Computed values

Task: estimate the r²SCAN+rVV10 result for CH3ON5 [Cc, No. 9].
Answer: nearest neighbours (H–N) 1.02 Å, nearest neighbours (N–N) 1.28 Å, nearest neighbours (O–N) 1.31 Å and nearest neighbours (C–N) 1.32 Å

Q: What does r2SCAN meta-GGA give for W2Zr3 [I4/mmm, No. 139] (ε_[001] = +0.8%, uniaxial)?
A: The volume is 20 Å³ per atom.

Task: estimate the r2SCAN meta-GGA result for URb2Cs3O6 [C2/m, No. 12].
Answer: nearest neighbours (U–O) 2.06 Å, nearest neighbours (Rb–O) 2.90 Å and nearest neighbours (Cs–O) 2.92 Å

Task: estimate the TM result for Al2VNb5 [I4/mmm, No. 139].
Answer: formation energy -0.2 eV per atom

Q: What does r²SCAN+rVV10 give for AuBa6N [P-31m, No. 162]?
A: The volume is 50 Å³ per atom.

Task: estimate the r²SCAN+U result for PuTiF6 [P-1].
Answer: site moments (Pu) 4.39 μB and site moments (Ti) 0.72 μB

Task: estimate the r2SCAN meta-GGA result for Ir3Ni2Fe [C2/m, No. 12].
Answer: mean Bader charge (Fe) 0.73 e, mean Bader charge (Ni) 0.22 e and mean Bader charge (Ir) -0.39 e

Task: estimate the MACE-MPA-0 (machine-learned potential) result for Nb3Ni4 [I4/mmm].
Answer: volume 14 Å³ per atom

Q: What does HSE06 hybrid DFT give for chromium monocarbide [Fm-3m, No. 225]?
A: The net magnetic moment is 1.0 μB per atom.

Q: What does r2SCAN meta-GGA give for Ir2HfSc (1 1 0) [P4/mmm, No. 123] (d_slab = 4.4 Å) (remark: doubtful)?
A: The density of states within about 0.2 eV of the Fermi level is 0.585 states/eV per atom.

Q: What does r2SCAN meta-GGA give for CoSc3C4 [Immm, No. 71]?
A: The calculated band gap is 0.0 eV.
In the lab, it shows a band gap of 0 eV (a metal, no gap).

Task: estimate the r2SCAN meta-GGA result for Hf4N3 [R-3m, No. 166].
Answer: net magnetic moment 0.0 μB per atom